Co2TaSi2 (space group Fmmm) / PET-OMat-S (machine-learned potential) / volume: 12.8 Å³ per atom
La2Se3 (space group P21/m) / r2SCAN+rVV10 / mean on site force constant (La): 111 N/m / mean on site force constant (Se): 83 N/m
LaY2Pt9 (space group R-3m) / DFT-r2SCAN / states at the Fermi level: 0.76 per eV per atom
Nb4WIr5 (space group P4/mmm, no. 123) / DFT-r2SCAN / plasma frequency: 7.23 eV / rms Fermi velocity: 6.47 ×10⁵ m/s / resistivity times mean free path: 6.53 ×10⁻¹⁶ Ω m² / lowest plasma frequency: 6.25 eV / highest plasma frequency: 7.67 eV / resistivity times mean free path along best axis: 5.63 ×10⁻¹⁶ Ω m²
TlCdRhCl6 (space group P312, no. 149) / r2SCAN+rVV10 / nearest neighbours (Rh–Cl): 2.35 Å / nearest neighbours (Cd–Cl): 2.62 Å / nearest neighbours (Tl–Cl): 3.12 Å
C16 Zr2Ni (space group I4/mcm, no. 140) / r2SCAN+SOC / density of states within about 0.2 eV of the Fermi level: 0.942 states/eV per atom
KV5Se8 (space group Cm, no. 8) / DFT-r2SCAN / mean Bader charge (K): 0.84 e / mean Bader charge (V): 1.37 e / mean Bader charge (Se): -0.96 e
LaYPd4In2 (space group P-6m2, no. 187) / DFT-r2SCAN / plasma frequency: 4.64 eV / rms Fermi velocity: 5.79 ×10⁵ m/s / resistivity times mean free path: 14.0 ×10⁻¹⁶ Ω m² / lowest plasma frequency: 3.41 eV / highest plasma frequency: 5.15 eV / resistivity times mean free path along best axis: 11.7 ×10⁻¹⁶ Ω m²
SrBi2O6 (space group P-31m, no. 162) / HSE06+D3 / calculated band gap: 3.01 eV; vs measured: band gap 1.93 eV (PbSb2O6 type)
Rb2Ni2PuS4 (space group C2/m, no. 12) / DFT-r2SCAN / mean Bader basin volume (Rb): 27.1 Å³ / mean Bader basin volume (Ni): 12.8 Å³ / mean Bader basin volume (Pu): 19.3 Å³ / mean Bader basin volume (S): 27.8 Å³
Ti5VSe10 (space group P-1) / DFT-r2SCAN / magnetic moment: 0.00 μB per atom
Ca5Al2P6 (space group Pbam) / DFT-r2SCAN / electron Frohlich coupling: 0.735 / electron polaron binding: 29 meV / electron polaron mass: 0.53 m_e / hole Frohlich coupling: 1.08 / hole polaron binding: 42 meV / hole polaron mass: 0.88 m_e
CaSe (100)/AgInSe2 (101) interface / r2SCAN+rVV10 / work of separation: 0.357 J/m² / shortest distance across: 2.77 Å / interface dipole: -1.03 eV
ScAlO3 (001)/SiC (110) (F-43m) interface / r2SCAN+rVV10 with HSE06 band edges / valence offset (film less substrate): -2.96 eV / conduction offset (film less substrate): 1.35 eV
K4ScNp3S8 (space group R-3m, no. 166) / r2SCAN+rVV10 / electron effective mass: 0.55 electron masses
C2H20CuLi2N6O22P6 (space group P-1, no. 2) / r2SCAN+U+rVV10 / other spins edge below the valence band top: 0.08 eV / other spins edge above the conduction band bottom: 2.71 eV
Ag4CdGe2S7 (space group Cc, no. 9) / DFT-r2SCAN / largest longitudinal e: 0.36 C/m² / largest longitudinal d: 9.2 pC/N / largest shear d: 16.5 pC/N / size of hydrostatic d: 2.8 pC/N / largest longitudinal g: 94.6 mV m/N / largest thickness coupling k2: 1.5 %
Ca3B2N4 (space group Pnnm), Li on Ca's site, site 4g at 0.25 0.24 0 / DD-RSH-CAM (remark: further charges may be stable) / transition level above valence band (0/-1): 0.77 eV / transition level below conduction band (0/-1): 3.73 eV
CuPO4 (space group C2/c, no. 15) / DFT-r2SCAN / energy above hull: 73 meV/atom / cohesive energy: 4.70 eV/atom / density: 3.54 g/cm³
Ag4ZrS4 (space group I-42m, no. 121) / DFT-r2SCAN / bulk over shear modulus: 3.27 / longitudinal sound speed: 3.57 km/s / transverse sound speed: 1.67 km/s / mean sound speed: 1.88 km/s / Debye temperature: 196 K / minimum lattice thermal conductivity: 0.47 W/(m K)
CuAuO2 (space group P21/c), temperature: 300 / Boltzmann equation in PET-MAD, on a structure that the potential relaxed and DFT didn't / mean lattice thermal conductivity at 300 K by the Boltzmann equation in a learned potential: 9.78 W/(m K) / lattice thermal conductivity in its best direction at 300 K by the Boltzmann equation in a learned potential: 12.51 W/(m K) / lattice thermal conductivity in its worst direction at 300 K by the Boltzmann equation in a learned potential: 8.15 W/(m K) / ratio of the best direction's lattice thermal conductivity to the worst's at 300 K by the Boltzmann equation in a learned potential: 1.53 / mean lattice thermal conductivity with one isotope of each element at 300 K by the Boltzmann equation in a learned potential: 9.91 W/(m K) / mean width of the phonons, as a share of their frequency, at 300 K by the Boltzmann equation in a learned potential: 1.30 %
BaSbAsP (space group C2) / LAK / calculated band gap: 0.00 eV
ilmenite-type potassium metaantimonate, at 300 K / DFT-r2SCAN / cubic forces at classical thermal displacements percent of harmonic: 14 / four phonon percent of heat carrying phonons scattering: 5 / tunnelling percent of conductivity: 3
In3VO6 (space group R-3, no. 148) / r2SCAN+U / electrons per atom (filled shells, O 2p): 5.0 / band centre from the valence band top (filled shells, O 2p): -3.99 eV
Tl4CoBr6 (space group Cc, no. 9) / r2SCAN+U+rVV10 / energy above hull: 47 meV/atom / density: 6.08 g/cm³ / formation energy with spin-orbit coupling: -0.770 eV/atom
tetragonal La2CoO4 (space group I4/mmm, no. 139) / r2SCAN+U / bulk over shear modulus: 2.14 / longitudinal sound speed: 5.99 km/s / transverse sound speed: 3.22 km/s / mean sound speed: 3.59 km/s / Debye temperature: 447 K / minimum lattice thermal conductivity: 1.2 W/(m K)
MnGe(BO3)2 (space group R-3, no. 148) / r2SCAN+U / vibrational free energy (50 K): 103 meV/atom / vibrational free energy (100 K): 103 meV/atom / vibrational free energy (200 K): 97 meV/atom / vibrational free energy (298 K): 87 meV/atom / vibrational free energy (600 K): 25 meV/atom / vibrational free energy (1000 K): -106 meV/atom
Ba3CaTiWO9 (space group P6_3mc, no. 186) / DFT-r2SCAN / electron effective mass: 2.20 electron masses
Tl2Mg3Br8 (space group C2/m, no. 12) / r2SCAN+rVV10 / electron density of states mass: 3.2 m_e / effective density of conduction states at 300 K: 1.4e+20 per cm³ / distance to the next conduction band: 0.09 eV / hole mass: 1.0 m_e / hole density of states mass: 1.9 m_e / effective density of valence states at 300 K: 6.5e+19 per cm³
TiSnO4 (space group Cm, no. 8), Ti vacancy (VTi), site 2a at 0 0 0 / r2SCAN with HSE06 band edges / transition level above valence band (+2/+1): 0.35 eV / transition level below conduction band (+2/+1): 3.32 eV / transition level above valence band (+1/0): 1.12 eV / transition level below conduction band (+1/0): 2.55 eV / transition level above valence band (0/-1): 1.21 eV / transition level below conduction band (0/-1): 2.46 eV
Ba3As14 (010)/CaO2 (001) interface / r2SCAN+rVV10 / work of separation: 0.90 J/m² / shortest distance across: 1.76 Å / interface dipole: 1.37 eV
Li4ZnCl6 (space group Cc) / DFT-r2SCAN / mean Bader charge (Li): 0.91 e / mean Bader charge (Zn): 1.16 e / mean Bader charge (Cl): -0.80 e